Simulation summary

SrGe7N10 (Pc) | r²SCAN | average QTAIM charge of Sr: 1.65 e | average QTAIM charge of Ge: 2.15 e | average QTAIM charge of N: -1.67 e
YCoAg (Cmcm) | r²SCAN | average QTAIM charge of Y: 1.64 e | average QTAIM charge of Co: -0.97 e | average QTAIM charge of Ag: -0.67 e
Y6C2AsSe3 (C2/m) | r²SCAN | average QTAIM charge of Y: 1.82 e | average QTAIM charge of C: -2.34 e | average QTAIM charge of As: -1.87 e | average QTAIM charge of Se: -1.46 e
CaMo(PO4)2 (C2/m) | r²SCAN+U | average QTAIM charge of Ca: 1.70 e | average QTAIM charge of Mo: 2.49 e | average QTAIM charge of P: 3.88 e | average QTAIM charge of O: -1.49 e